| compound | space group | system | theory | result |
|---|---|---|---|---|
| PuCdBiSb | Pmmm | - | r2SCAN+rVV10 | formation enthalpy -0.48 eV atom⁻¹ |
| SrIn₆ | #125 | - | r2SCAN | electric field gradient Vzz at Sr -1.00 ×10²¹ V/m²; ηQ(Sr) 0.00; abs(CQ) for Sr 7.41 MHz; highest Sr NQR frequency 1.24 MHz |
| BaSrCa₂Te₄ | #10 | absolute temperature 300 K | r2SCAN+rVV10 | phonon thermal conductivity in the a direction inside one 100 nm grain 3.0 W/mK; intragrain lattice thermal conductivity along b for a grain size of 100 nm 3.1 W/mK; lattice thermal conductivity along the c axis within a single 100 nm grain 3.0 W/mK |
| C2H5FeN2O2S | P21/c | - | HSE06 | calculated energy gap 3.39 eV |
| Pd₂Ag₃Au | #65 | - | r2SCAN | real part of the dielectric constant at a wavelength of 633 nm -6.2; optical dielectric constant (imaginary part, 633 nm) 14 |
| Pd6PtCu2 | P42/mnm | - | r2SCAN + spin-orbit coupling | magnetocrystalline anisotropy coefficient -0.36 MJ/m³; magnetocrystalline anisotropy (MCA) -0.041 meV per magnetic atom; magnetization due to electron spin 0.17 T |
| Sc5Fe4Pd | P4/mmm | - | PBEsol | average volume per atom 15.2 Å³/atom |
| La₂IrPd₃Sb₄ | #115 | - | r2SCAN | interband ε2 at 3 eV 11; interband ε2 at 5 eV 9.0 |